r2SCAN+U predicts that SrFe₃(P₂O₇)₂ (P2₁/c, No. 14) has an energy above hull (E_hull) of 0.0 meV per atom and a density ρ of 3.83 g cm⁻³.
DFT (r2SCAN) gives LaHPo (P6̄m2, No. 187) an energy above hull (E_hull) of 0.0 meV per atom, an E_coh per atom of 4.11 eV atom⁻¹, a density ρ of 7.94 g cm⁻³ and a formation energy per atom including spin-orbit coupling of -1.229 eV atom⁻¹.
r2SCAN+rVV10 predicts that C₈H₇BrO₃ (P2₁/c, No. 14) has an energy above hull (E_hull) of 240 meV per atom, an E_coh per atom of 4.96 eV atom⁻¹ and a density ρ of 1.97 g cm⁻³.
DFT (r2SCAN) gives perovskite RbPdF₃ an energy above hull (E_hull) of 0.0 meV per atom, an E_coh per atom of 3.64 eV atom⁻¹ and a density ρ of 5.20 g cm⁻³. As measured, it has a density of 5.2 g/cm³ (cubic perovskite, single crystal, X-ray).
r2SCAN+U predicts that Fe₂AlO₄ (P4₁22, No. 91) has an energy above hull (E_hull) of 12 meV per atom and a density ρ of 4.67 g cm⁻³.
r2SCAN+rVV10 gives SrCa₈As₆ (R3̄, No. 148) an energy above hull (E_hull) of 20 meV per atom, an E_coh per atom of 3.90 eV atom⁻¹ and a density ρ of 3.30 g cm⁻³.
r2SCAN+rVV10 gives Sr₃Te₂Se (Immm, No. 71) an energy above hull (E_hull) of 20 meV per atom, an E_coh per atom of 4.39 eV atom⁻¹, a density ρ of 4.75 g cm⁻³ and a formation energy per atom including spin-orbit coupling of -2.130 eV atom⁻¹.
r2SCAN+U gives RaYb₂CoO₅ (Immm, No. 71) (remark: One compound that might be among its lowest competing phases, RaYbCo4O7 (structure by analogy, space group P31c, with 26 atoms in its primitive cell), went uncalculated, so the energy above the hull may be too low) an energy above hull (E_hull) of 17 meV per atom.
r2SCAN+U gives Bi₂ZnMnO₆ (R3, No. 146) an energy above hull (E_hull) of 27 meV per atom, a density ρ of 8.70 g cm⁻³ and a formation energy per atom including spin-orbit coupling of -1.484 eV atom⁻¹.
DFT (r2SCAN) gives Ba₈Sn₂Sb (C2/m, No. 12) an energy above hull (E_hull) of 60 meV per atom, an E_coh per atom of 2.97 eV atom⁻¹, a density ρ of 4.61 g cm⁻³ and a formation energy per atom including spin-orbit coupling of -0.665 eV atom⁻¹.
DFT (r2SCAN) gives MgZnIn₂F₆ (Fm3̄m, No. 225) an energy above hull (E_hull) of 83 meV per atom, an E_coh per atom of 3.92 eV atom⁻¹ and a density ρ of 5.24 g cm⁻³.
r2SCAN+U gives Co2O(CO3)2 (C2) an energy above hull (E_hull) of 152 meV per atom and a density ρ of 2.31 g cm⁻³.
DFT (r2SCAN) gives SrCo₄In₂Ge₄ (I4̄2m, No. 121) an energy above hull (E_hull) of 27 meV per atom, an E_coh per atom of 3.95 eV atom⁻¹ and a density ρ of 7.67 g cm⁻³.
DFT (r2SCAN) predicts that La₄O₃Br₄ (Pmm2, No. 25) has an energy above hull (E_hull) of 4 meV per atom, an E_coh per atom of 5.67 eV atom⁻¹ and a density ρ of 5.94 g cm⁻³.
r2SCAN+rVV10 predicts that anti-Ruddlesden–Popper Ca₄Bi₂O has an energy above hull (E_hull) of 0.0 meV per atom, an E_coh per atom of 4.16 eV atom⁻¹, a density ρ of 5.40 g cm⁻³ and a formation energy per atom including spin-orbit coupling of -1.734 eV atom⁻¹.
r2SCAN+U gives Tl₄Mg₃MnF₁₂ (Im3̄m, No. 229) an energy above hull (E_hull) of 2 meV per atom, a density ρ of 6.96 g cm⁻³ and a formation energy per atom including spin-orbit coupling of -2.918 eV atom⁻¹.